trigonal Li2BaS2 (P-3m1) by DFT-PBE -> volume of the unit cell 115.3 Å³, number of formula units Z 1
tetragonal Ni2ScP2 (I4/mmm) by DFT-r2SCAN -> volume of the unit cell 129.0 Å³, number of formula units Z 2
tetragonal Mg4As2Se (P4/mmm) by DFT-PBEsol -> volume of the unit cell (Z = 1) 158.2 Å³
tetragonal SnBeGe2P4 (I-4) by PET-OMAD-S (machine-learned potential) -> volume of the unit cell 327.1 Å³, number of atoms in the cell 16
hexagonal Mn3Mg2O8 (P63mc) by DFT-PBEsol (remark: doubtful: the cells may differ in a second way, such as a distortion that only some of them made, so their differences needn't come from the stated change) -> volume of the unit cell 262.9 Å³, number of formula units Z 2
HgBeSiS4 (I-4) by r2SCAN+rVV10 -> volume of the unit cell 280.1 Å³, number of atoms in the cell 14
Al5InAs5P (Cm) by MACE-MPA-0+D3(BJ) (machine-learned potential) -> volume of the unit cell (Z = 2) 555.0 Å³, volume per atom 23.12 Å³
tetragonal Pt3Ge (P4/mbm) by DFT-PBE -> volume of the unit cell (8 atoms) 125.1 Å³, volume per atom 15.64 Å³